1. DyAl3 (space group Pm-3m, No. 221): r²SCAN nearest neighbours (Dy–Al) 2.99 Å
2. Ag2BiF5 (space group Pnma): r²SCAN nearest neighbours (Bi–F) 2.24 Å, nearest neighbours (Ag–F) 2.49 Å
3. Cs2CdI3Cl (space group Immm, No. 71): r2SCAN+rVV10 nearest neighbours (Cd–Cl) 2.69 Å, nearest neighbours (Cd–I) 2.93 Å, nearest neighbours (Cs–I) 3.75 Å
4. Ta7Nb2Pd (space group P-1, No. 2): r²SCAN nearest neighbours (Ta–Ta) 2.79 Å, nearest neighbours (Ta–Nb) 2.81 Å, nearest neighbours (Ta–Pd) 2.81 Å
5. Ca2P2S6 (space group P21/c, No. 14): r²SCAN nearest neighbours (P–S) 2.02 Å, nearest neighbours (Ca–S) 2.88 Å
6. Ca2Pd4Ga3 (space group Cmce, No. 64): r²SCAN nearest neighbours (Pd–Ga) 2.54 Å, nearest neighbours (Ca–Pd) 2.98 Å
7. C36H28N2NiO2 (space group P-1, No. 2): r2SCAN+rVV10 nearest neighbours (H–C) 1.08 Å, nearest neighbours (C–O) 1.29 Å, nearest neighbours (N–C) 1.31 Å, nearest neighbours (C–C) 1.36 Å, nearest neighbours (Ni–O) 1.82 Å
8. C11H14N2O3Pt (space group P-1): r2SCAN+rVV10 nearest neighbours (H–O) 1.03 Å, nearest neighbours (H–C) 1.08 Å, nearest neighbours (C–O) 1.23 Å, nearest neighbours (N–C) 1.30 Å, nearest neighbours (Pt–C) 1.97 Å
9. CsCuHfSe2S (space group Cmcm): r2SCAN+rVV10 nearest neighbours (Cu–S) 2.32 Å, nearest neighbours (Cu–Se) 2.40 Å, nearest neighbours (Hf–S) 2.60 Å, nearest neighbours (Cs–Se) 3.51 Å
10. MnRuAs6 (space group C2/m): r²SCAN nearest neighbours (Ru–As) 2.44 Å, nearest neighbours (As–As) 2.48 Å, nearest neighbours (Mn–As) 2.50 Å
11. thorianite (ThO2): r²SCAN nearest neighbours (Th–O) 2.43 Å
12. Sr2Ca2Bi2Cu3O10 (space group I4/mmm, No. 139): r2SCAN+U nearest neighbours (Cu–O) 1.88 Å, nearest neighbours (Bi–O) 2.01 Å, nearest neighbours (Ca–O) 2.45 Å, nearest neighbours (Sr–O) 2.58 Å
13. Rb3NdHo2Te6 (space group C2/m, No. 12): r2SCAN+rVV10 nearest neighbours (Ho–Te) 3.09 Å, nearest neighbours (Nd–Te) 3.17 Å, nearest neighbours (Rb–Te) 3.57 Å